Simulation summary

Cr6LaS8 [#148], selenium substitutional on sulfur (Se_S) (3-fold site), 1 in 16
functional: HSE06
substitutional energy: 0.8 eV

Bi3Zn2Ca2(10-1) surface [#12], outermost layer Zn, subsurface CaBi2
functional: r²SCAN+rVV10
surface relaxation Δz of the outer Zn atoms (relative to the slab center, outward positive): -0.85 Å

FeAs4 [#12]
functional: r2SCAN
calculated band gap Eg: 0.2 eV

PbGaV4 [#123]
functional: HSE06
remark: without LO-TO splitting
highest Γ-point phonon frequency: 357 cm^-1

MgMn2(PO4)2F2 [P-1]
functional: r²SCAN+U
electron effective mass along an axis tilted 5 degrees from [11−1]: 2.1 m₀
electron effective mass along an axis tilted 17 degrees from [1−10]: 36 m₀

AlCo2Nb2 [#127]
functional: r2SCAN
net spin moment: 0.0 Bohr magnetons per atom

beryllium telluride [#216], no spin
functional: r²SCAN+rVV10
density: 5.06 g/cm³
cohesive energy (E_coh): 3.66 eV/atom
expt.: BeTe (F-43m): density = 5.09 g/cm³, cohesive energy = 661 kJ/mol (heats of formation)

Fe2ScCaSi2C [#8]
functional: r2SCAN
Sc NQCC (absolute value): 6.55 MHz
highest pure quadrupole resonance frequency of scandium: 1.29 MHz
EFG tensor eigenvalue Vzz for C: -3.19 ×10²¹ V/m²
EFG asymmetry parameter η at the C site: 0.43